{"formula": "Hf₅Ni₈Ir₂Pt₅", "sg": "P4/mmm", "xc": "DFT (r2SCAN)", "net magnetic moment [μB/formula unit]": 0.00}
{"formula": "La₃Si", "sg": "Pnma", "xc": "DFT (r2SCAN)", "remark": "the magnetic order is undecided", "net magnetic moment [μB/formula unit]": 0.98}
{"formula": "ZrSn₂Se₆", "sg": "I4/mmm", "xc": "r²SCAN+rVV10", "net magnetic moment [μB/formula unit]": 0.00}
{"formula": "Co₂Te", "sg": "Cmcm", "xc": "rVV10", "net magnetic moment [μB/formula unit]": 2.20}
{"formula": "TiCd₂", "sg": "P6/mmm", "xc": "hybrid DFT (HSE06)", "remark": "other calculations of this phase find no net moment", "net magnetic moment [μB/formula unit]": 1.54}
{"formula": "Eu₃Hf₃Sb₄", "sg": "P6̄m2", "xc": "DFT (r2SCAN)", "remark": "the magnetic order is undecided", "net magnetic moment [μB/formula unit]": 21.14}
{"formula": "FePtSb", "sg": "P6̄2m", "xc": "DFT (PBEsol)", "remark": "another spin order may be lower", "net magnetic moment [μB/formula unit]": 2.68}
{"formula": "Sc₅Si₃N", "sg": "P6₃/mcm", "xc": "DFT (r2SCAN)", "net magnetic moment [μB/formula unit]": 0.00}
{"formula": "PdIn₂Se₄", "sg": "P2₁/c", "xc": "r²SCAN+rVV10", "net magnetic moment [μB/formula unit]": 0.00}
{"formula": "Na₂FeRuSe₆", "sg": "R3̄", "xc": "r²SCAN+SOC", "remark": "another spin order may be lower", "net magnetic moment [μB/formula unit]": 2.86}
{"formula": "K₂CoPt₂S₄", "sg": "C2/m", "xc": "hybrid DFT (HSE06)", "net magnetic moment [μB/formula unit]": 0.00}
{"formula": "RhAlSi", "sg": "P2₁/m", "xc": "DFT (r2SCAN)", "net magnetic moment [μB/formula unit]": 0.00}
{"formula": "Mg3MnO4", "sg": "I4/mmm", "xc": "r²SCAN+rVV10", "remark": "not the ground state", "net magnetic moment [μB/formula unit]": 5.00}
{"formula": "Sb₂OSe₂", "sg": "C2/m", "xc": "HSE06+D3", "net magnetic moment [μB/formula unit]": 0.00}
{"formula": "BaY₂NiO₅", "sg": "Immm", "xc": "r²SCAN+U", "net magnetic moment [μB/formula unit]": 0.00}
{"formula": "CoCuGa₃", "sg": "P3m1", "xc": "DFT (r2SCAN)", "net magnetic moment [μB/formula unit]": 0.00}
{"formula": "LiEuCu2P2", "sg": "P-3m1", "xc": "DFT (r2SCAN)", "net magnetic moment [μB/formula unit]": 0.00}
{"formula": "Li₂CdZnIn₂As₂P₂", "sg": "Fmm2", "xc": "DFT (r2SCAN)", "net magnetic moment [μB/formula unit]": 0.00}
{"formula": "CaGdCuTeSe₂", "sg": "Cmcm", "xc": "r²SCAN+rVV10", "net magnetic moment [μB/formula unit]": 0.00}
{"formula": "tetragonal Mn₂RhSn", "sg": "I4̄m2", "xc": "DFT (r2SCAN)", "net magnetic moment [μB/formula unit]": 0.00}
{"formula": "CsNaPt", "sg": "Pnma", "xc": "DFT (PBE)", "net magnetic moment [μB/formula unit]": 0.00}
{"formula": "Cs₂AgPS₄", "sg": "Fddd", "xc": "r²SCAN+rVV10", "net magnetic moment [μB/formula unit]": 0.00}
{"formula": "YSc₆Os₃", "sg": "P4/mmm", "xc": "DFT (r2SCAN)", "net magnetic moment [μB/formula unit]": 0.00}
{"formula": "CrAg₃Te₄", "sg": "P4̄3m", "xc": "DFT (r2SCAN)", "remark": "another spin order may be lower", "net magnetic moment [μB/formula unit]": 1.14}
{"formula": "Mg3UN4", "sg": "P2/c", "xc": "hybrid DFT (HSE06)", "net magnetic moment [μB/formula unit]": 0.00}
{"formula": "K2CaSiO4", "sg": "I-4", "xc": "DFT-LDA", "net magnetic moment [μB/formula unit]": 0.00}
{"formula": "Zr3CTe", "sg": "Cmcm", "xc": "DFT (r2SCAN)", "net magnetic moment [μB/formula unit]": 0.00}
{"formula": "Pt₃GaSb", "sg": "P4/nmm", "xc": "DFT (r2SCAN)", "net magnetic moment [μB/formula unit]": 0.00}
{"formula": "VMnCo₂", "sg": "Fm3̄m", "xc": "DFT (PBEsol)", "net magnetic moment [μB/formula unit]": 5.70}
{"formula": "In₃Cr₂NiO₆", "sg": "C2/m", "xc": "DFT (PBEsol)", "remark": "not the ground state", "net magnetic moment [μB/formula unit]": 7.05}
{"formula": "SnAs₂S", "sg": "P2₁/m", "xc": "r²SCAN+rVV10", "net magnetic moment [μB/formula unit]": 0.00}
{"formula": "NaPbCu₂F₇", "sg": "Cc", "xc": "DFT (r2SCAN)", "net magnetic moment [μB/formula unit]": 0.00}